First-principles data

According to r²SCAN with spin–orbit coupling, holes in Zr2Pd2InBi (space group I-42d) (remark: The undoped crystal's own electrons and holes change the coefficient by 10 μV/K or more up to 10¹⁹ per cm³ at 600 K and up to 10²⁰ at 900 K, and the second set's often at heavier doping and lower temperature too. Those values, of which some even have their sign reversed, hang on the gap, and on giving electrons and holes the same relaxation time. HSE06 gives these bands a gap of 0.56 eV) has a max. power factor/τ (T = 300 K) of 12 ×10¹⁰ W/(m K² s), a max. power factor/τ (T = 600 K) of 31 ×10¹⁰ W/(m K² s) and a max. power factor/τ (T = 900 K) of 44 ×10¹⁰ W/(m K² s).

According to HSE, Cd2Pb4S3Se3 (space group No. 12) (+2.25% strain along [010], no Poisson relaxation) has a minimum optical phonon frequency ω_min at the Γ point (imaginary modes negative) of -50.88 cm⁻¹.

At the r²SCAN+rVV10 level, UPa3Cs4S12 (space group No. 229) (at a temperature of 300 K) shows a 50% thermal conductivity accumulation frequency at 100 nm grain size of 79 cm⁻¹ and a 90% thermal conductivity accumulation frequency at 100 nm grain size of 129 cm⁻¹.

According to r²SCAN+rVV10, C10H14N3NaO5S (space group P-1) has an elastic stiffness constant C11 of 39.7 GPa, an elastic stiffness constant C12 of 16.2 GPa, an elastic stiffness constant C13 of 21.9 GPa, an elastic stiffness constant C22 of 27.7 GPa, an elastic stiffness constant C23 of 15.9 GPa and an elastic stiffness constant C33 of 43.6 GPa.

According to r²SCAN, amorphous Si14.5Sc10.8Al9.6Y2.2O62.9 (remark: a learned potential made the glass) has a formation energy of -3.239 eV atom⁻¹.

According to r²SCAN, Sn2Si3C3 (space group No. 6) has an a-axis lattice constant of 5.023 Å, a b of 3.141 Å, a unit-cell edge length c of 7.678 Å, a D_calc of 4.919 g/cc, a nearest-neighbor distance averaged over all atoms of 1.963 Å and an angle between the a and c axes of the conventional cell of 94.46 deg.

According to r²SCAN, 3C-SiC (space group F-43m) has a K/μ of 1.12, a speed of longitudinal sound waves of 12.4 km s⁻¹, a shear sound velocity of 7.94 km s⁻¹, an average sound velocity of 8.73 km s⁻¹, a Debye temperature (ΘD) of 1193 K and a glass limit of κ_lat of 3.3 W/(m K). As measured, it has a longitudinal speed of sound of 11.2 km/s (cubic) and a Debye temperature of 1200 K (3C, quoted as acoustic-phonon Debye temperature, approximate). As measured, SiC (phase not stated) has a transverse speed of sound of 7.8 km/s (ceramic, armour-grade tile, density 3.154 g/cm3, ultrasonic).

At the r²SCAN level, KLi2SnF8 (space group P-1) shows a spin splitting between the valence band edges of 0.35 eV and an onset of opposite-spin states above the bottom of the conduction band of 3.56 eV.

According to r²SCAN, the Al(Zr) alloy at 550 K has an E_seg,min of -0.743 eV and an excess volume per solute atom of 9.44 Å³.

According to vdW-DF-cx, Ga4Ti2Lu (space group No. 139) (+3.6% [001] uniaxial strain) has an electronic DOS in a window of about ±0.2 eV centered on the Fermi energy of 0.873 states/eV per atom.

At the r²SCAN level, AlTlF4 (space group No. 140) (remark: has imaginary modes; without LO-TO splitting) shows a top zone-centre optical mode of 656 cm⁻¹.

According to r²SCAN+rVV10, ScGeTe4(010) (space group No. 36) has a γ_surf of 0.2 J/m².

At the r²SCAN level, In3Ag8Sr (space group No. 160) shows a 4d-projected electron count per Ag site in the occupied bands of 9.8, an occupied Ag 4d band center relative to the Fermi level of -4.86 eV, a 5s-projected electron count per In site in the occupied bands of 1.5, an occupied In 5s band center relative to the Fermi level of -4.97 eV, a 5p-projected electron count per In site in the occupied bands of 2.3 and an occupied In 5p band center relative to the Fermi level of -2.75 eV.

According to r²SCAN, SrMg10Zn2 (space group Fmmm) has a ρλ figure of merit along the worst transport axis of 19.3 ×10⁻¹⁶ Ω m².

According to r²SCAN, Rh12Sr2Ge7 (space group No. 174) has a ρλ figure of merit along the worst transport axis of 41.9 ×10⁻¹⁶ Ω m².

According to r²SCAN+rVV10, CuTeSe4 (space group No. 13) has a volume of 25 Å³ per atom.

At the r²SCAN+rVV10 level, Ga5V2(201) (space group No. 127) shows a γ_surf of 1.8 J/m².

According to r²SCAN, AuNa5O4 (space group No. 12) (at a temperature of 600 K) has a lattice contribution to the thermal conductivity parallel to a of 3.4 W/(m K), a lattice thermal conductivity along the b axis of 2.9 W/(m K) and a lattice thermal conductivity along [001] of 3.5 W/(m K).

At the r²SCAN level, Ni2CaSi (space group No. 194) shows a mean net atomic charge of Ca from Bader analysis of 1.40 e, a mean net atomic charge of Ni from Bader analysis of -0.64 e and a mean net atomic charge of Si from Bader analysis of -0.11 e.

At the r²SCAN+U level, VGaInF6 (space group No. 149) (at a temperature of 300 K) shows a frequency at 50% cumulative lattice thermal conductivity of 85 cm⁻¹ and a frequency at 90% cumulative lattice thermal conductivity of 261 cm⁻¹.

According to GGA-PBEsol, Ca6STeSe4 (space group No. 12) has a minimum optical phonon frequency ω_min at the Γ point (imaginary modes negative) of 91.49 cm⁻¹, an ε∞ (isotropic average) of 5.950 and a n_avg (long-wavelength limit, mean over directions) of 2.439.

At the r²SCAN+rVV10 level, AlKCs2As2 (space group No. 72) shows an effective mass of electrons of 0.22 m_e.

According to r²SCAN+rVV10, Rh(001) on Si3N4(0001) (β-silicon nitride structure) has an interfacial distance of 1.53 Å.

At the PET-OMAD-S (machine-learned potential) level, Li2BaGeS4 (space group No. 121) shows a bulk modulus B of 41 GPa.

According to r²SCAN, MoTi3C4 (space group No. 139) has a reflectance at a wavelength of 450 nm of 48 %, a reflectance at a wavelength of 550 nm of 42 %, a reflectance at a wavelength of 633 nm of 40 % and a reflectance at a wavelength of 650 nm of 40 %.

According to r²SCAN+rVV10, Ti5Al2C3(0001) on a TiO2(101) [P4_2/mnm] substrate (remark: this method failed a lab check: work of separation) has a work of separation W_sep of 3.50 J/m².

According to GGA-PBEsol, KMg4SbBi2 (space group P4/mmm) (+1.6% uniaxial strain along [001]) (remark: without LO-TO splitting) has a top zone-centre optical mode of 263 cm⁻¹.

According to r²SCAN, NbZrO3N (space group No. 2) has a net spin moment of 0.0 μB/atom.

At the MS0 level, SrNiBr6 (space group R-3) shows an E_form of -1.0 eV atom⁻¹.

At the r²SCAN+U level, NbCo3La5O13 (space group No. 4) shows a bulk modulus B of 135 GPa.

According to r²SCAN, cubic HfSnO3 has an effective mass of electrons of 0.26 m_e.

At the r²SCAN level, Sc10Ge3Te3 (space group No. 189) shows a ρλ figure of merit along the worst transport axis of 41.3 ×10⁻¹⁶ Ω m² and a charge-current spin polarization Pj of 57 %.